First-principles data

Within DFT (r2SCAN), tetragonal Ti2TaAl5 (space group I4/mmm, #139) is found to have a formation energy of -0.38 eV/atom.

monoclinic C7H4N2O2S2 (space group P21/c, #14) was studied in r2SCAN+rVV10, where its formation energy equals -0.03 eV/atom.

cubic Rb2MgCaF6 (space group Fm-3m, #225) was studied in DFT (PBEsol), where its formation energy equals -3.39 eV/atom.

Within r2SCAN+rVV10, trigonal Mg2GeBr6 (space group P-31m, #162) is found to have a formation energy of -1.32 eV/atom.

Within DFT (r2SCAN), hexagonal Hf2Fe3Sn (space group P63/mmc, #194) is found to have a formation energy of -0.23 eV/atom.

Within r2SCAN+rVV10, triclinic Li2C2O2N8·4H2O (space group P-1, #2) is found to have a formation energy of -0.60 eV/atom.

orthorhombic CaMg5In2 (space group Immm, #71) was studied in DFT (r2SCAN), where its formation energy equals -0.19 eV/atom.

orthorhombic Li4CoF6 (space group Cmcm, #63) was studied in r2SCAN+U, where its formation energy equals -2.92 eV/atom.